DFT results

When rhombohedral MoNa3O3F3 (R3) is calculated with r²SCAN, the constant-volume specific heat capacity at 298 K is 0.755 J g⁻¹ K⁻¹.